Crystal	Symmetry	System	Functional	Remark	Result
Ag2MnCr2Se6	C2/m, No. 12	-	r2SCAN meta-GGA	-	elastic stiffness C46 1.2 GPa
Rb3OBr	Pm-3m, No. 221	electrons	HSE06 + SOC	-	thermopower at 900 K for a doping level of 1e+18 cm⁻³ -512 μV/K; thermopower at 900 K for a doping level of 1e+19 cm⁻³ -316 μV/K; thermopower at 900 K for a doping level of 1e+20 cm⁻³ -139 μV/K
VW2Se2S4	P3m1, No. 156	-	HSE06 hybrid DFT	-	calculated minimum direct band gap 1.39 eV; calculated band gap in the presence of spin-orbit coupling 0.70 eV
CaZr2CN2	P-3m1	(01-12) surface	r2SCAN meta-GGA	-	WF 3.10 eV
Zr2FeAl3	P63/mmc, No. 194	-	HSE06 hybrid DFT	not the ground state; doubtful	average volume per atom 17.3 Å^3/atom
CsTiTe2(001)	C2/c, No. 15	11.8 Å thick film	r2SCAN meta-GGA	-	specific surface energy 0.50 J/m²
Ni2MnSb	P42/mmc, No. 131	-	PET-OMat-S (machine-learned potential)	-	polycrystalline transverse sound velocity 1.883 km s⁻¹; Θ_D (elastic) 260.4 K
Sr2Ir4Sn3Sb	P-4m2, No. 115	-	r2SCAN meta-GGA	-	Sr-4d N(E_F) per eV per Sr atom 0.40; Ir-5d N(E_F) per eV per Ir atom 0.46; Sn-5s N(E_F) per eV per Sn atom 0.050; Sn-5p N(E_F) per eV per Sn atom 0.32; Sb-5s N(E_F) per eV per Sb atom 0.029; Sb-5p N(E_F) per eV per Sb atom 0.50
C4H6O2N2	P21/c	-	r²SCAN+rVV10	-	principal EFG component V_zz at the O site -13.0 ×10²¹ V/m²; electric field gradient asymmetry η at the oxygen nucleus 0.63; modulus of the oxygen nuclear quadrupole coupling e²Qq/h 8.04 MHz; highest ν_NQR(O) 2.26 MHz; principal EFG component V_zz at the N site -6.92 ×10²¹ V/m²; electric field gradient asymmetry η at the nitrogen nucleus 0.47
Y3Ir2	R-3	-	r2SCAN meta-GGA	-	average interband ε₂ between 800 and 2500 nm 38
Rb2PaUTe4	P2/m, No. 10	-	r²SCAN+rVV10	-	enthalpy of formation -1.19 eV/atom
Ag6MnF12	R-3, No. 148	-	r2SCAN meta-GGA	-	magnetisation μ_0M 0.042 T; spin polarization at the Fermi level 100 %
Ni8Rh2Ge	C2/m, No. 12	-	r2SCAN meta-GGA	-	net magnetization 0.54 μB per atom
V2PTe2	R-3m, No. 166	-	r²SCAN+rVV10	-	V-3d N(E_F) per eV per V atom 0.70; P-3p N(E_F) per eV per P atom 0.092; Te-5s N(E_F) per eV per Te atom 0.004; Te-5p N(E_F) per eV per Te atom 0.22
Ir2AuZn3	P4/mmm	(110) surface, 4.4 Å film	HISS	-	DOS within ~0.2 eV of E_F 0.480 states/eV per atom
HgSi3C3	Pm-3n, No. 223	-	r2SCAN meta-GGA	-	theoretical density 6.42 g cm⁻³; decomposition energy (negative if stable) 492 meV/atom; cohesive energy per atom 5.09 eV/atom
Zr4AuGeC2	P-6m2, No. 187	-	r2SCAN meta-GGA	-	principal EFG component V_zz at the Ge site -21.6 ×10²¹ V/m²; electric field gradient asymmetry η at the germanium nucleus 0.00; modulus of the germanium nuclear quadrupole coupling e²Qq/h 102 MHz; highest ν_NQR(Ge) 17.0 MHz; electric field gradient asymmetry η at the carbon nucleus 0.00
Y2NiGa8	P4/mmm, No. 123	-	r2SCAN meta-GGA	-	d_NN(Ni–Ga) 2.48 Å; Ga–Ga nearest-neighbor distance 2.58 Å; d_NN(Y–Ga) 2.97 Å
C13H13NOS	Pc	-	r²SCAN+rVV10 shifted to the HSE06 gap	-	index of refraction at 589 nm almost perpendicular to the ab-plane 1.70; RI at 589 nm (along b) 1.81; RI at 589 nm (vibration direction 6° from a) 2.10
hexagonal cadmium(II) telluride	-	-	r²SCAN+rVV10	-	n(Cd 4d) per atom summed over filled states 10; occupied Cd 4d band centre relative to the VBM -8.33 eV; n(Te 5s) per atom summed over filled states 1.9; occupied Te 5s band centre relative to the VBM -10.78 eV; n(Te 5p) per atom summed over filled states 5.1; occupied Te 5p band centre relative to the VBM -2.00 eV
LaCuGa2Al4	P4/mmm	-	r2SCAN meta-GGA	-	principal EFG component V_zz at the La site 5.60 ×10²¹ V/m²; electric field gradient asymmetry η at the lanthanum nucleus 0.00; modulus of the lanthanum nuclear quadrupole coupling e²Qq/h 27.9 MHz; highest ν_NQR(La) 5.98 MHz; principal EFG component V_zz at the Cu site 1.25 ×10²¹ V/m²; electric field gradient asymmetry η at the copper nucleus 0.00
K3Fe2(PO4)3	C2/c, No. 15	-	r²SCAN+U shifted to the HSE06 gap	-	RI at 589 nm (along b) 1.69; RI at 589 nm (24° from the c axis) 1.70; RI at 589 nm (vibration direction 52° from a) 1.73
Cu2ZnGeTe4	I-4, No. 82	under biaxial strain of -1.5% in the (001) plane	HSE06 hybrid DFT	-	calculated energy gap 0.69 eV
In3TaO7	P-1, No. 2	-	MPB, on r²SCAN with the gap of HSE06	-	shortest anomalous-dispersion wavelength λ_min of a waveguide 670 nm